Simulation summary

1. SnGePb3Si3 (Cm): r2SCAN volume of the unit cell 471.3 Å³, number of formula units Z 2, volume per atom 29.45 Å³